With HLE17, we obtain for Zr substituting for Sc (site 2 of 2) in LaYSc6 in P-6m2 (5.56% Zr) a N(E) within ~0.4 eV of E_F of 1.915 states/eV per atom.